First-principles data

Ba₂CePtO₆ in #225 was studied in r2SCAN, where its energy of formation equals -2.64 eV per atom.
Within r2SCAN, Ti2NbP2H2 in R-3m is found to have an energy of formation of -0.86 eV per atom.